Simulation summary

formula & space group & theory & volume of the unit cell (24 atoms) [Å³] & volume per atom [Å³] \\
\hline
Ba₃Sr₃O₂Se₄ & C2, no. 5 & MACE-MPA-0+D3(BJ) (machine-learned potential) & 674.8 & 28.12 \\